Computed values

Ba$_{3}$SeS$_{2}$ (No. 71) | r2SCAN+rVV10 | phonon entropy at 50 K 36.6 J/(mol K) | phonon entropy at 100 K 100.2 J/(mol K) | phonon entropy at 200 K 190.2 J/(mol K) | phonon entropy at 298 K 247.2 J/(mol K) | phonon entropy at 600 K 349.8 J/(mol K) | phonon entropy at 1000 K 426.0 J/(mol K)